DFT results

Formula & Space group & Theory & DOS at the Fermi level [per eV per atom] \\
\hline
MnFe3Al & P2_1/c, #14 & r2SCAN & 0.56 \\